## Li2MgBr4 (space group Cmmm)
r2SCAN meta-GGA results
average volume per atom: 23.7 Å³/atom

## As4Cs4TiZr (space group I-4)
r2SCAN meta-GGA results
average volume per atom: 36.2 Å³/atom

## Ba2CdO3 (space group Immm)
r2SCAN meta-GGA results
average volume per atom: 18.8 Å³/atom

## AlAs4GaIn4P2 (space group Cm), biaxially strained by +0.75% in the (001) plane
DFT (PBEsol) results
average volume per atom: 25.7 Å³/atom

## CuNi4O5 (space group C2/m)
r2SCAN+U results
average volume per atom: 9.3 Å³/atom

## MgCN2 (space group R-3m)
r2SCAN meta-GGA results
average volume per atom: 10.9 Å³/atom

## SiGeO4 (space group Cc), +0.8% biaxial strain in the (001) plane
r2SCAN-L results
average volume per atom: 15.6 Å³/atom

## C10H8Br2F2Sb2Pt (space group P-1), biaxially strained by +2% in the (100) plane
rVV10 results
average volume per atom: 14.0 Å³/atom

## CaPtPb2O6 (space group Cmmm), +1.5% uniaxial strain along [100]
DFT-LDA results
average volume per atom: 14.1 Å³/atom

## CoRhTe4 (space group P2/m)
r2SCAN+rVV10 results
average volume per atom: 23.3 Å³/atom

## BaSr4Te5 (space group I4/mmm)
r2SCAN+rVV10 results
average volume per atom: 38.4 Å³/atom

## CrRb2Se3 (space group C2/c)
r2SCAN meta-GGA results
average volume per atom: 31.6 Å³/atom

## Ge2Si3C3 (space group Pm)
PET-MAD-S 1.6 (machine-learned potential) results
average volume per atom: 12.9 Å³/atom

## Ni5Rh5Ir2 (space group C2/m)
r2SCAN meta-GGA results
average volume per atom: 12.6 Å³/atom

## GaHfIr (space group P-62m)
r2SCAN meta-GGA results
average volume per atom: 16.6 Å³/atom

## AgCu8 (space group P-31m), uniaxial [1-100] strain of +1%
GFN1-xTB (tight binding) results
average volume per atom: 14.5 Å³/atom